Calculated properties

Cs2PoBr2Cl4 (I4/mmm); rMS-RPBEl; formation enthalpy: -1.3 eV atom⁻¹
Cl6 Rb3 Sc1 (Fm-3m, No. 225); r2SCAN+rVV10; energy above hull (E_hull): 77 meV/atom; cohesive energy (E_coh): 3.84 eV atom⁻¹; crystallographic density D_x: 2.59 g/cm^3